First-principles data

formula & symmetry & method & absorption of a small sphere in water (400 to 700 nm) [μm²/μm³] & absorption of a small sphere in water (700 to 1350 nm) [μm²/μm³] \\
\hline
MgNiZn2 & I4/mmm & r2SCAN & 11 & 4.5 \\
Al1 Ru1 Sc2 & Fm-3m, No. 225 & r2SCAN & 12 & 7.2 \\
KYCuS3 & P21/m & r2SCAN+rVV10 & 4.0 & 8.0 \\
As1 La1 N1 Ni1 & P4/nmm, No. 129 & r2SCAN & 11 & 11 \\
Ga1 La2 N1 Y1 & P4/mmm, No. 123 & r2SCAN & 20 & 4.0 \\
Al1 Cu1 Ti1 & P-62m, No. 189 & r2SCAN & 16 & 3.9 \\
Pt5 Si2 Sr1 & Immm, No. 71 & r2SCAN & 18 & 5.0 \\
Au3 Mo1 Ti4 & P4/mmm, No. 123 & r2SCAN & 16 & 6.0 \\
Hf1 P2 Y1 & R-3m, No. 166 & r2SCAN & 13 & 15 \\
Ag1 C1 Ir1 Sr2 & P4/mmm, No. 123 & r2SCAN & 26 & 6.6 \\
Pt1 Zn5 Zr1 & P4/mmm, No. 123 & r2SCAN & 17 & 8.1 \\
Al1 Au2 La1 Sn1 & P4/nmm, No. 129 & r2SCAN & 17 & 7.3 \\
Ge2 Ta1 V2 Zr1 & P4mm, No. 99 & r2SCAN & 13 & 4.6 \\
Sr3IrIn & Pmmn & r2SCAN & 26 & 9.1 \\
Nb5 Zn1 & P4/mmm, No. 123 & r2SCAN & 13 & 3.4 \\
Au2 Ba2 In1 & P4/mbm, No. 127 & r2SCAN & 30 & 9.0 \\
Y2ZnGa5 & I4mm & r2SCAN & 9.8 & 2.9 \\
Ac1 Al3 Pd2 & P6/mmm, No. 191 & r2SCAN & 21 & 7.1 \\
Al1 Sc1 Sn1 Zn1 & Pmmm, No. 47 & r2SCAN & 11 & 4.9 \\
Ca1 Pt3 & R-3m, No. 166 & r2SCAN & 18 & 3.9 \\
ZrTi4Ru & C2/m & r2SCAN & 11 & 4.1 \\
Ga2 La2 Te1 & R-3m, No. 166 & r2SCAN+rVV10 & 16 & 4.7 \\
Ba1 Mg4 Zn2 & Cmmm, No. 65 & r2SCAN & 18 & 3.5 \\
InGa3Sn2 & Cmmm & r2SCAN & 3.3 & 0.91 \\